Computed values

compound & symmetry & method & result \\
\hline
Ga$_3$In$_2$As$_4$Sb & Cm & MACE-MPA-0 (machine-learned potential) & volume of the conventional unit cell 544.2 Å³; number of formula units Z 2 \\
Mn$_2$BaO$_3$ & Immm & r2SCAN+U & volume of the conventional unit cell 170.4 Å³; number of atoms in the cell 12 \\
Rh$_2$SrAs$_2$ & P3$_2$21 & DFT (PBEsol) & volume of the conventional unit cell (15 atoms) 300.6 Å³ \\
AlBN$_2$ & P$\bar{6}$m2 & DFT (LDA) & volume of the conventional unit cell (4 atoms) 43.44 Å³ \\
ordered MgAl$_{0.5}$In$_{0.5}$ & P2/m & rev-vdW-DF2 & volume of the conventional unit cell 89.35 Å³; number of atoms in the cell 4; volume per atom 22.34 Å³ \\
cubic caesium tin bromide & Pm$\bar{3}$m & DFT (r2SCAN) & volume of the conventional unit cell (5 atoms) 199.4 Å³; volume per atom 39.87 Å³ \\
K2NpF6 & Immm & r2SCAN+U & volume of the conventional unit cell (18 atoms) 305.1 Å³ \\
Be$_2$C (diberyllium carbide) & Fm$\bar{3}$m & vdW-DF-cx & volume of the conventional unit cell 81.36 Å³; number of formula units Z 4 \\
IrSi$_2$ & Cmce & hybrid DFT (HSE06) & volume of the conventional unit cell 349.0 Å³; number of atoms in the cell 24; volume per atom 14.54 Å³ \\
CuLiO$_2$ & C2/m & optB88-vdW & volume of the conventional unit cell 76.59 Å³; number of atoms in the cell 8; volume per atom 9.573 Å³ \\
PbBeF$_4$ (lead tetrafluoroberyllate) & I$\bar{4}$ & r2SCAN+rVV10 & volume of the conventional unit cell 140.3 Å³; number of formula units Z 2 \\
AlNa$_3$AsP & C2/m & DFT (r2SCAN) & volume of the conventional unit cell 556.7 Å³; number of atoms in the cell 24; volume per atom 23.19 Å³ \\